- intermetallic Ti3Mo2Pd [P4/mmm]: r²SCAN colour CIELAB (L*) 81, colour CIELAB (a*) 0.00, colour CIELAB (b*) 6, colour CIELAB (C*) 6
- Ti4CN [P21/c]: r²SCAN colour CIELAB (L*) 73, colour CIELAB (a*) 0.00, colour CIELAB (b*) 0.00, colour CIELAB (C*) 1
- intermetallic Mg2Hf3Zn2 [Cmmm]: r²SCAN colour CIELAB (L*) 84, colour CIELAB (a*) -2, colour CIELAB (b*) 1, colour CIELAB (C*) 2
- intermetallic Cu8Ga [I4/mmm]: r²SCAN colour CIELAB (L*) 87, colour CIELAB (a*) 6, colour CIELAB (b*) 12, colour CIELAB (C*) 14
- intermetallic Cu2In2Sn [C2/c]: r²SCAN colour CIELAB (L*) 91, colour CIELAB (a*) 0.00, colour CIELAB (b*) 2, colour CIELAB (C*) 2
- intermetallic SrPd2InSn [P4/nmm]: r²SCAN colour CIELAB (L*) 85, colour CIELAB (a*) -6, colour CIELAB (b*) 20, colour CIELAB (C*) 21
- LaCo2 [P6/mmm]: r²SCAN colour CIELAB (L*) 81, colour CIELAB (a*) 1, colour CIELAB (b*) 2, colour CIELAB (C*) 2
- intermetallic YbAc2Mg [Fm-3m]: r²SCAN colour CIELAB (L*) 80, colour CIELAB (a*) -1, colour CIELAB (b*) -8, colour CIELAB (C*) 8
- intermetallic YIrIn4 [Cmcm]: r²SCAN colour CIELAB (L*) 81, colour CIELAB (a*) -1, colour CIELAB (b*) 0.00, colour CIELAB (C*) 1
- VB3 [R-3m]: r²SCAN colour CIELAB (L*) 74, colour CIELAB (a*) 3, colour CIELAB (b*) 0.00, colour CIELAB (C*) 3
- intermetallic TaPtAl [I4mm]: r²SCAN colour CIELAB (L*) 78, colour CIELAB (a*) 2, colour CIELAB (b*) 4, colour CIELAB (C*) 4
- intermetallic YZr2Rh [Immm]: r²SCAN colour CIELAB (L*) 80, colour CIELAB (a*) 1, colour CIELAB (b*) 4, colour CIELAB (C*) 4
- intermetallic Sc5RuGa2 [Pbam]: r²SCAN colour CIELAB (L*) 76, colour CIELAB (a*) 3, colour CIELAB (b*) 4, colour CIELAB (C*) 4
- Zr3PdCu2Al3 [P-62m]: r²SCAN colour CIELAB (L*) 77, colour CIELAB (a*) 1, colour CIELAB (b*) 0.00, colour CIELAB (C*) 1
- Rb5PdAuO2 [P4/mmm]: r²SCAN+rVV10 colour CIELAB (L*) 37, colour CIELAB (a*) 11, colour CIELAB (b*) -3, colour CIELAB (C*) 12
- Y4SiSe3 [Cmmm]: r²SCAN colour CIELAB (L*) 60, colour CIELAB (a*) -3, colour CIELAB (b*) 3, colour CIELAB (C*) 4
- intermetallic ScIrZn2 [I4/mmm]: r²SCAN colour CIELAB (L*) 74, colour CIELAB (a*) 1, colour CIELAB (b*) -11, colour CIELAB (C*) 11
- intermetallic Ni5CuGa3 [P63/mcm]: r²SCAN colour CIELAB (L*) 75, colour CIELAB (a*) 4, colour CIELAB (b*) 10, colour CIELAB (C*) 11
- rubidium gadolinium iridium oxide (Rb2GdIrO6) [Fm-3m]: r²SCAN colour CIELAB (L*) 68, colour CIELAB (a*) -1, colour CIELAB (b*) -12, colour CIELAB (C*) 12
- tantalum molybdenum silicide (TaMoSi) [P-62m]: r²SCAN colour CIELAB (L*) 80, colour CIELAB (a*) -3, colour CIELAB (b*) 3, colour CIELAB (C*) 4
- hafnium tin carbide [R-3m]: r²SCAN colour CIELAB (L*) 74, colour CIELAB (a*) 0.00, colour CIELAB (b*) -1, colour CIELAB (C*) 1
- titanium palladium arsenide (Ti6PdAs2) [P-62m]: r²SCAN colour CIELAB (L*) 79, colour CIELAB (a*) 2, colour CIELAB (b*) 4, colour CIELAB (C*) 5
- intermetallic HfMoGa2 [Pnma]: r²SCAN colour CIELAB (L*) 75, colour CIELAB (a*) 2, colour CIELAB (b*) -2, colour CIELAB (C*) 2
- intermetallic Mg2NiSn2 [C2/m]: r²SCAN colour CIELAB (L*) 79, colour CIELAB (a*) -1, colour CIELAB (b*) -1, colour CIELAB (C*) 2